Q: What does r2SCAN meta-GGA give for orthorhombic YbLuGa4 (space group Imm2)?
A: The shear modulus μ is 42 GPa and the modulus of elasticity in tension is 106 GPa.

Q: What does phonons alone in PBEsol, at 300 K give for tetragonal ThPt2 (space group I4/mmm)?
A: The electron MFP at 300 K is 26.8 nm.

Q: What does r2SCAN+rVV10 give for cubic double perovskite Cs2AgInBr6?
A: The magnetization M is 0.00 μ_B/atom.

Task: estimate the r2SCAN meta-GGA result for trigonal IrTeCl (space group P3m1).
Answer: magnetization M 0.00 μ_B/atom

Task: estimate the r2SCAN+rVV10 result for AgI3 (space group C2).
Answer: computed Kane energy parameter of the lowest vertical band-to-band transition 0.47 eV

In the lab, SiO2 (stishovite, P42/mnm) at ambient pressure shows a Debye temperature of 1217 K (from elastic constants, from room-temperature mean sound velocity).
Q: What does DFT (PBEsol) give for rutile-type SiO2 (pressure: 2 GPa)?
A: The Debye temperature from elastic wave velocities is 1173 K.

Task: estimate the DFT (PBEsol) result for hexagonal ThNi4Zn (space group P-6m2).
Answer: density ρ 10.50 g/cm3 and DOS at EF 0.54 per eV per atom

Task: estimate the r2SCAN+rVV10 result for orthorhombic LiTlTe (space group Pnma).
Answer: heat of formation -0.74 eV per atom

Q: What does DFT (PBEsol) give for tetragonal Sc3GaN4 (space group I4/mmm)?
A: The density ρ is 4.988 g/cm3, the avg. NN distance rNN is 2.197 Å, the lattice parameter along the a axis is 4.440 Å, the c-axis length is 8.803 Å and the mean bond length between the Ga site and its 6 nearest neighbours is 2.208 Å.

Q: What does DFT (PBE) give for tetragonal Nb5Ni4As4 (space group I4/m)?
A: The shear modulus μ is 83 GPa and the modulus of elasticity in tension is 218 GPa.

Task: estimate the r2SCAN+U, at the ground state's structure result for olivine-type Ca2SiSe4.
Answer: estimated depth of the Eu²⁺ 5d level below the conduction band minimum 0.42 eV

Q: What does r2SCAN meta-GGA give for monoclinic K2NbO3(OH) (space group P21)?
A: The heat of formation is -2.29 eV per atom.